r²SCAN run on anti-CdI2-type dititanium oxide finished: NN Ti–O separation = 2.14 Å
r2SCAN+rVV10 run on UCr₂Ba₄S₉ (space group P321) finished: NN Cr–S separation = 2.37 Å, NN U–S separation = 2.67 Å, NN Ba–S separation = 3.09 Å
r²SCAN run on Pt₃BBi (space group C2/m) finished: NN Pt–B separation = 2.17 Å, NN Pt–Bi separation = 2.84 Å
r²SCAN run on CaZn2Ti2O7 (space group Imm2) finished: NN Ti–O separation = 1.80 Å, NN Zn–O separation = 1.99 Å, NN Ca–O separation = 2.34 Å
r²SCAN run on IrLaBaO₆ (space group P312) finished: NN Ir–O separation = 1.90 Å, NN La–O separation = 2.37 Å, NN Ba–O separation = 2.70 Å
r²SCAN run on Sc2Ni3IrSi4 (space group P-4m2) finished: NN Ni–Si separation = 2.21 Å, NN Ir–Si separation = 2.35 Å, NN Sc–Ni separation = 2.91 Å
r²SCAN run on PtFrAtO₆ (space group P312) finished: NN Pt–O separation = 1.99 Å, NN At–O separation = 2.06 Å, NN Fr–O separation = 3.11 Å
r²SCAN run on VLaN₃ (space group P1) finished: shortest N–N distance = 1.41 Å, NN V–N separation = 1.71 Å, NN La–N separation = 2.50 Å
r2SCAN+rVV10 run on ScBaNaBr₆ (space group P3̄1c) finished: NN Sc–Br separation = 2.65 Å, NN Na–Br separation = 2.90 Å, NN Ba–Br separation = 3.21 Å
r²SCAN run on AmYbO₄ (space group R3̄m) finished: NN Am–O separation = 2.15 Å, NN Yb–O separation = 2.32 Å
r²SCAN run on Ta₂Mg₃O₈ (space group Cmce) finished: NN Ta–O separation = 1.84 Å, NN Mg–O separation = 2.04 Å
r²SCAN run on NaSiP (space group Cmcm) finished: NN Si–P separation = 2.26 Å, NN Na–P separation = 2.90 Å